Calculated properties

r2SCAN run on As2CaCuY (space group No. 186) finished: formation energy = -1.27 eV per atom
GFN1-xTB (tight binding) run on B4P3Sb (space group P3m1), -0.5% uniaxial strain along [1-100] finished: volume = 13.0 Å³ per atom
PET-OMat-S (machine-learned potential) run on KLaRbTe4Y (space group No. 10), -1.6% biaxial strain in the (001) plane finished: energy relative to the unstrained cell = 3.167 meV/atom, mean in-plane stress, positive in tension = -0.823 GPa
r2SCAN run on SrAu5Si2 (space group Immm) finished: absorption of a small sphere in water (400 to 700 nm) = 22 μm²/μm³, absorption of a small sphere in water (700 to 1350 nm) = 5.6 μm²/μm³